According to HSE, AsCaMgPSr [Cmc2_1, no. 36] has a calculated electronic band gap of 1.85 eV.

According to HSE, AuPS4 [P-1, no. 2] has a calculated electronic band gap of 1.87 eV.